First-principles data

[r²SCAN] ZrRhAu₂ (space group #129): hull distance = 2 meV/atom, E_coh = 5.13 eV/atom, electronic density of states at the Fermi level N(EF) = 0.54 per eV per atom, band value of the electronic specific heat coefficient = 5.08 mJ/(mol K²), density ρ = 14.12 g/cc, formation energy with SOC = -0.649 eV/atom
[r²SCAN] MnAu₅Al₂ (space group #55): hull distance = 66 meV/atom, E_coh = 3.72 eV/atom, electronic density of states at the Fermi level N(EF) = 0.23 per eV per atom, band value of the electronic specific heat coefficient = 4.24 mJ/(mol K²), density ρ = 13.71 g/cc, formation energy with SOC = -0.290 eV/atom
[r²SCAN] Pd₃Se₄ (space group #12): hull distance = 46 meV/atom, E_coh = 3.52 eV/atom, electronic density of states at the Fermi level N(EF) = 0.41 per eV per atom, band value of the electronic specific heat coefficient = 6.79 mJ/(mol K²), density ρ = 7.65 g/cc
[r²SCAN] AlTi₄N₃ MAX phase: hull distance = 0.0 meV/atom, E_coh = 6.23 eV/atom, electronic density of states at the Fermi level N(EF) = 0.15 per eV per atom, band value of the electronic specific heat coefficient = 2.80 mJ/(mol K²), density ρ = 4.81 g/cc; vs lab value: Sommerfeld coefficient 8.16 mJ/(mol K²) (adiabatic calorimetry), density 4.6 g/cm³ (ceramic)
[r²SCAN] SrAu₂InGa (space group #119): hull distance = 46 meV/atom, E_coh = 3.37 eV/atom, electronic density of states at the Fermi level N(EF) = 0.48 per eV per atom, band value of the electronic specific heat coefficient = 5.60 mJ/(mol K²), density ρ = 9.48 g/cc, formation energy with SOC = -0.612 eV/atom
[r²SCAN] Y₈RhIn₃ (space group #186): hull distance = 0.0 meV/atom, E_coh = 4.37 eV/atom, electronic density of states at the Fermi level N(EF) = 0.12 per eV per atom, band value of the electronic specific heat coefficient = 3.4 mJ/(mol K²), density ρ = 5.76 g/cc
[r²SCAN] RhPtGe (space group F-43m): hull distance = 0.0 meV/atom, E_coh = 5.51 eV/atom, electronic density of states at the Fermi level N(EF) = 0.35 per eV per atom, band value of the electronic specific heat coefficient = 2.46 mJ/(mol K²), density ρ = 12.93 g/cc, formation energy with SOC = -0.484 eV/atom
[r²SCAN] La₂AuZn₄Ge₃ (space group #115): hull distance = 16 meV/atom, E_coh = 3.46 eV/atom, electronic density of states at the Fermi level N(EF) = 0.19 per eV per atom, band value of the electronic specific heat coefficient = 4.5 mJ/(mol K²), density ρ = 8.01 g/cc, formation energy with SOC = -0.585 eV/atom
[r²SCAN] Ca₂Au₃Sn (space group #69): hull distance = 58 meV/atom, E_coh = 3.67 eV/atom, electronic density of states at the Fermi level N(EF) = 0.28 per eV per atom, band value of the electronic specific heat coefficient = 3.96 mJ/(mol K²), density ρ = 9.36 g/cc, formation energy with SOC = -0.729 eV/atom
[r²SCAN] MgCo₄In (space group #216): hull distance = 88 meV/atom, E_coh = 3.79 eV/atom, electronic density of states at the Fermi level N(EF) = 0.86 per eV per atom, band value of the electronic specific heat coefficient = 12.18 mJ/(mol K²), density ρ = 7.58 g/cc
[r2SCAN+rVV10] Ba₆Pt₂PI₃ (space group #12): hull distance = 33 meV/atom, E_coh = 4.20 eV/atom, electronic density of states at the Fermi level N(EF) = 0.66 per eV per atom, band value of the electronic specific heat coefficient = 18.8 mJ/(mol K²), density ρ = 5.82 g/cc, formation energy with SOC = -1.381 eV/atom
[r²SCAN] ZrFeGe₂ (space group #55): hull distance = 9 meV/atom, E_coh = 5.01 eV/atom, electronic density of states at the Fermi level N(EF) = 0.46 per eV per atom, band value of the electronic specific heat coefficient = 4.36 mJ/(mol K²), density ρ = 7.64 g/cc